DFT results

1. CuF6Ir [C2/c, #15]: r²SCAN energy of cohesion 3.76 eV per atom, D_calc 6.36 g/cm³, ΔEf with SOC -1.749 eV per atom, cohesive energy including spin-orbit coupling 3.69 eV per atom
2. Mg4O9Sb2 [P-3c1, #165], Mg vacancy defect (VMg), site 4d at 1/3 2/3 0.31: HSE06 E(-1/-2) - E_VBM 1.68 eV, E_CBM - E(-1/-2) 3.15 eV